[r2SCAN] Y2ZnPdO6 (space group P2_1/c): ΔE_hull = 24 meV/atom, energy of cohesion = 5.54 eV atom⁻¹, mass per unit volume = 6.45 g/cm^3
[r2SCAN+rVV10] Sr5P4 (space group Cmce): ΔE_hull = 0.0 meV/atom, energy of cohesion = 3.96 eV atom⁻¹, mass per unit volume = 3.76 g/cm^3
[r2SCAN+rVV10] LiBrCl4 (space group P-1): ΔE_hull = 60 meV/atom, energy of cohesion = 2.15 eV atom⁻¹, mass per unit volume = 2.55 g/cm^3
[r2SCAN+rVV10] gallium oxychloride (space group Pmmn): ΔE_hull = 4 meV/atom, energy of cohesion = 4.19 eV atom⁻¹, mass per unit volume = 4.23 g/cm^3
[r2SCAN+U+rVV10] LaAg2MnCl8 (space group P-1): ΔE_hull = 95 meV/atom, mass per unit volume = 3.90 g/cm^3
[r2SCAN+rVV10] Rb2PuI2Cl4 (space group C2/m): ΔE_hull = 55 meV/atom, energy of cohesion = 3.50 eV atom⁻¹, mass per unit volume = 4.23 g/cm^3, DFT+SOC formation energy = -2.003 eV atom⁻¹
[r2SCAN+U] Li4FePdO6 (space group C2): ΔE_hull = 15 meV/atom, mass per unit volume = 4.51 g/cm^3
[r2SCAN+rVV10] C10H13N3O3 (space group P-1): ΔE_hull = 255 meV/atom, energy of cohesion = 4.71 eV atom⁻¹, mass per unit volume = 1.51 g/cm^3
[r2SCAN+U] LiMn2TiO6 (space group P1): ΔE_hull = 54 meV/atom, mass per unit volume = 4.42 g/cm^3
[r2SCAN+rVV10] C12H8O4 (space group P-1): ΔE_hull = 167 meV/atom, energy of cohesion = 5.47 eV atom⁻¹, mass per unit volume = 1.65 g/cm^3
[r2SCAN+rVV10] PbTcO4F (space group C2/m): ΔE_hull = 60 meV/atom, energy of cohesion = 4.85 eV atom⁻¹, mass per unit volume = 4.83 g/cm^3, DFT+SOC formation energy = -1.656 eV atom⁻¹
[r2SCAN+U] ferric vanadate (space group C2/m): ΔE_hull = 28 meV/atom, mass per unit volume = 4.05 g/cm^3; vs expt.: FeVO4 (P-1): density = 3.68 g/cm³
[r2SCAN+rVV10] SrB2Se6 (space group Cmc2_1): ΔE_hull = 17 meV/atom, energy of cohesion = 4.05 eV atom⁻¹, mass per unit volume = 4.39 g/cm^3
[r2SCAN+rVV10] C38H30Ge2O2Pt (space group P-1): ΔE_hull = 223 meV/atom, energy of cohesion = 5.25 eV atom⁻¹, mass per unit volume = 1.87 g/cm^3, DFT+SOC formation energy = 0.000 eV atom⁻¹
[r2SCAN+rVV10] NH4SmHP3O10 (space group P-1) (remark: 4f levels left out): ΔE_hull = 0.0 meV/atom, mass per unit volume = 3.35 g/cm^3
[r2SCAN] Sc3GaO6 (space group R-3): ΔE_hull = 11 meV/atom, energy of cohesion = 6.60 eV atom⁻¹, mass per unit volume = 4.39 g/cm^3
[r2SCAN+rVV10] AgRuBrCl6 (space group P1): ΔE_hull = 62 meV/atom, energy of cohesion = 2.71 eV atom⁻¹, mass per unit volume = 3.31 g/cm^3
[r2SCAN+U] CaFePuO6 (space group P-31c): ΔE_hull = 54 meV/atom, mass per unit volume = 5.97 g/cm^3, DFT+SOC formation energy = -2.548 eV atom⁻¹
[r2SCAN+rVV10] K2AgIn3Se6 (space group C2/c): ΔE_hull = 0.0 meV/atom, energy of cohesion = 3.34 eV atom⁻¹, mass per unit volume = 4.65 g/cm^3
[r2SCAN] K2Cu(CO3)(PO4) (space group P-1): ΔE_hull = 40 meV/atom, energy of cohesion = 4.84 eV atom⁻¹, mass per unit volume = 2.72 g/cm^3
[r2SCAN+rVV10] LuAgTe2 (space group P-421m): ΔE_hull = 5 meV/atom, energy of cohesion = 4.19 eV atom⁻¹, mass per unit volume = 7.96 g/cm^3, DFT+SOC formation energy = -0.984 eV atom⁻¹; vs expt.: LuAgTe2 (trigonal, CuScS2 type, P3m1): density = 8.06 g/cm³ (X-ray)
[r2SCAN+rVV10] Cs3AuI2 (space group Immm): ΔE_hull = 72 meV/atom, energy of cohesion = 2.75 eV atom⁻¹, mass per unit volume = 4.44 g/cm^3, DFT+SOC formation energy = -1.206 eV atom⁻¹
[r2SCAN+U+rVV10] TiVCl6 (space group P-31m): ΔE_hull = 32 meV/atom, mass per unit volume = 2.68 g/cm^3
[r2SCAN+rVV10] Ca3AlBi3 (space group Cmce): ΔE_hull = 29 meV/atom, energy of cohesion = 3.39 eV atom⁻¹, mass per unit volume = 5.77 g/cm^3, DFT+SOC formation energy = -0.784 eV atom⁻¹